DFT results

r²SCAN+rVV10 gives Ca2CdSe3 [Cc] a volume of 32.6 Å³ per atom.
EAM (force field) gives intermetallic Ta3Co4Al [P4/mmm] a shear modulus (Hill average) of 36.67 GPa, a Young's modulus (Hill average) of 102.4 GPa, an elastic constant C11 of 161.1 GPa, an elastic constant C12 of 156.2 GPa, an elastic constant C13 of 179.2 GPa and an elastic constant C33 of 253.6 GPa.
r²SCAN predicts that O2Pu2Se [P-3m1] has an energy of formation of -3.05 eV per atom.
r²SCAN+rVV10 gives a (001) slab of silver bismuth sulfide (Ag5Bi4S9) [I4/mmm] a surface energy of 0.52 J/m².
r²SCAN gives Sc2Zn [Pnma] a shear modulus of 44 GPa and a Young's modulus of 110 GPa.
PBEsol+DMFT at 600 K with a fixed double counting, paramagnetic predicts that Ni9Ge [Cmmm] (double counting: fixed, bands: pbesol, kelvin: 600) has a paramagnet's gap by DMFT of 0.0 eV, a mass enhancement by DMFT of 1.87, an electronic heat capacity coefficient γ by DMFT, per formula unit of 94.8 mJ/(mol K²), a paramagnet's largest lasting local moment along one axis by DMFT of 0.30 μB and a largest instantaneous local moment along one axis by DMFT of 1.04 μB.
r²SCAN+rVV10 gives KTlSnBr6 [P-31c] an energy above hull of 79 meV/atom, a cohesive energy of 2.79 eV/atom, a density of 4.27 g/cm³ and a formation energy with spin-orbit coupling of -1.029 eV/atom.
r²SCAN+D4 predicts that lanthanum copper bismuth sulfide (La2CuBiS5) [Ima2] has an energy of formation of -1.64 eV per atom.
r²SCAN predicts that intermetallic HfIrPdIn [F-43m] has a reflectance (450 nm) of 40 %, a reflectance (550 nm) of 42 %, a reflectance (633 nm) of 35 % and a reflectance (650 nm) of 36 %.
r²SCAN+SOC predicts that n-type carriers in potassium selenide (K2Se2) [P-62m] (remark: The undoped crystal's own electrons and holes change the coefficient by 10 μV/K or more up to 10¹⁸ per cm³ at 900 K, and the second set's often at heavier doping and lower temperature too. Those values hang on the gap, and on giving electrons and holes the same relaxation time. r2SCAN usually makes a gap too narrow. HSE06 gives these bands a gap of 1.54 eV) has a Seebeck coefficient at 300 K (doping 1e+18 per cm³) of -501 μV/K, a Seebeck coefficient at 300 K (doping 1e+19 per cm³) of -307 μV/K, a Seebeck coefficient at 300 K (doping 1e+20 per cm³) of -144 μV/K and a Seebeck coefficient at 300 K (doping 1e+21 per cm³) of -68 μV/K.
r²SCAN predicts that As3BiCs20F8S16 [Amm2] has an electronic permittivity by r2SCAN of 2.88.
r²SCAN gives barium rhodium molybdenum oxide (Ba3Rh2MoO9) [P63/mmc] a field gradient Vzz (Rh) of 1.20 ×10²¹ V/m², a field gradient's asymmetry (Rh) of 0.00, a field gradient Vzz (Mo) of 1.80 ×10²¹ V/m², a field gradient's asymmetry (Mo) of 0.00, a quadrupole coupling size (Mo) of 0.957 MHz and a highest NQR line (Mo) of 0.287 MHz.
HSE06+SOC predicts that electrons in KAl(CO3)(OH)2 [Cmcm] has a highest power factor over relaxation time (with a coefficient of at least 100 microvolt per K, 300 K) of 3.1 ×10¹⁰ W/(m K² s) and a highest power factor over relaxation time (with a coefficient of at least 100 microvolt per K, 600 K) of 9.6 ×10¹⁰ W/(m K² s).
r²SCAN predicts that the (010) surface of beta-Sn2P2O7 [P-1] (ending in Sn over O, from the bulk band edges) has a surface ionization energy of 5.78 eV.
r²SCAN+rVV10 predicts that potassium gold zirconium selenide (KAuZrSe3) [P21/m] has an energy of formation of -1.21 eV per atom.
HSE gives strontium copper fluoride (Sr4Cu6F19) [I23] a computed gap of one spin of 6.61 eV.
DD-RSH-CAM predicts that a hydrogen interstitial defect in barium hafnium fluoride (BaHfF6) [Cmme] has a transition level above valence band (+1/-1) of 9.11 eV and a transition level below conduction band (+1/-1) of 4.15 eV.
r²SCAN gives francium sodium copper fluoride (Fr2NaCuF6) [Fm-3m] a distance to the next valence band of its spin of 0.00 eV.
mTASK predicts that a neutral zirconium vacancy (site 2 of 2) in a sheet of HfS3Se3Zr2 (27-atom supercell) (remark: doubtful) has an ionization potential of 6.58 eV.
r²SCAN+rVV10 gives potassium neptunium bromide (KNp2Br6) [C2/m] an energy above hull of 102 meV/atom, a cohesive energy of 3.98 eV/atom and a density of 4.94 g/cm³.
MEAM (force field) predicts that intermetallic MnCoNi10 [C2/m] has a lowest optical phonon at the zone centre (negative if imaginary) of 150.6 cm⁻¹.
r²SCAN gives intermetallic CaMgPt4 [F-43m] a unscreened plasma energy of free electrons of 4.86 eV, a plasmonic quality −ε1/ε2 at 633 nm of 0.38, a sunlight absorbed by an opaque piece of 34 %, a daylight through a 10 nm film of 26 % and a mean interband ε2 from 800 to 2500 nm of 39.
r²SCAN predicts that ScCo2B2 [Fddd] has a volume of 11.0 Å³ per atom.
r²SCAN gives nickel palladium telluride (Ni2Pd7Te) [C2/m] a density of 11.00 g/cm³, an energy above competing phases of 70 meV/atom, a cohesive energy of 4.09 eV/atom and a states at Fermi level of 0.70 per eV per atom.